DFT results

Hf2Ni2Sn (space group P42/mnm) / r²SCAN / energy above hull: 30 meV/atom / cohesive energy: 5.64 eV/atom / states at Fermi level: 0.43 per eV per atom / unenhanced Sommerfeld coefficient: 5.05 mJ/(mol K²) / density: 11.86 g/cm³ / formation energy with spin-orbit coupling: -0.581 eV/atom
Li3MnPdO6 (space group C2) / r²SCAN / energy above hull: 115 meV/atom / cohesive energy: 4.23 eV/atom / states at Fermi level: 0.27 per eV per atom / unenhanced Sommerfeld coefficient: 7.0 mJ/(mol K²) / density: 4.44 g/cm³
Nb4Pd (space group C2/m) / r²SCAN / energy above hull: 70 meV/atom / cohesive energy: 6.05 eV/atom / states at Fermi level: 0.86 per eV per atom / unenhanced Sommerfeld coefficient: 10.20 mJ/(mol K²) / density: 9.19 g/cm³
Cm2RuH6 (space group No. 225) / r²SCAN / energy above hull: 30 meV/atom / cohesive energy: 3.61 eV/atom / states at Fermi level: 0.32 per eV per atom / unenhanced Sommerfeld coefficient: 0.89 ×10⁻⁴ k_B/K per atom / density: 10.46 g/cm³ / net moment: 14.97 μB per formula unit
AgZnAl6 (space group No. 38) / r²SCAN / energy above hull: 58 meV/atom / cohesive energy: 3.19 eV/atom / states at Fermi level: 0.36 per eV per atom / unenhanced Sommerfeld coefficient: 6.80 mJ/(mol K²) / density: 4.34 g/cm³
Nb3Te4Se2 (space group No. 156) / r2SCAN+rVV10 / energy above hull: 42 meV/atom / cohesive energy: 4.64 eV/atom / states at Fermi level: 0.40 per eV per atom / unenhanced Sommerfeld coefficient: 8.46 mJ/(mol K²) / density: 6.55 g/cm³ / formation energy with spin-orbit coupling: -0.663 eV/atom
Sr2CaRuO6 (space group No. 225) / r²SCAN / energy above hull: 48 meV/atom / cohesive energy: 5.26 eV/atom / states at Fermi level: 0.40 per eV per atom / unenhanced Sommerfeld coefficient: 9.4 mJ/(mol K²) / density: 4.98 g/cm³
Ca3Au2In4 (space group No. 12) / r²SCAN / energy above hull: 26 meV/atom / cohesive energy: 3.20 eV/atom / states at Fermi level: 0.41 per eV per atom / unenhanced Sommerfeld coefficient: 8.64 mJ/(mol K²) / density: 7.11 g/cm³ / formation energy with spin-orbit coupling: -0.691 eV/atom